r2SCAN+rVV10 run on rhombohedral CaSn(H2PO2)6 in No. 148 finished: energy above the convex hull = 63 meV atom⁻¹, cohesive energy E_c = 4.14 eV/atom, density ρ = 2.39 g/cc, energy of formation including the spin-orbit interaction = -1.355 eV/atom
r²SCAN run on trigonal AcSc(PO4)2 in No. 164 finished: energy above the convex hull = 41 meV atom⁻¹, cohesive energy E_c = 6.30 eV/atom, density ρ = 4.60 g/cc, energy of formation including the spin-orbit interaction = -3.205 eV/atom